| formula | symmetry | functional | result |
|---|---|---|---|
| rock-salt LuS | Fm-3m | PBE+D3 | cell volume (8 atoms) 152.1 Å³; volume per atom 19.01 Å³ |
| MgPt5Zn4 | P4/mmm | SevenNet-0 (machine-learned potential) | cell volume 149.5 Å³; number of atoms in the cell 10; volume per atom 14.95 Å³ |
| Pb2Y2ZnW2O12 | R-3 | PBEsol | cell volume (hexagonal axes, Z = 3) 711.1 Å³ |
| Na2HoYSe4 | P2/m | r2SCAN+rVV10 | cell volume 199.8 Å³; number of atoms in the cell 8; volume per atom 24.97 Å³ |